Simulation summary

monoclinic zinc tin fluoride ZnSnF4 (space group C2/c) / DFT-r2SCAN / r2SCAN band gap before spin-orbit correction: 3.54 eV
triclinic C10H14N8O2 (space group P-1) / DFT-r2SCAN / r2SCAN band gap before spin-orbit correction: 1.54 eV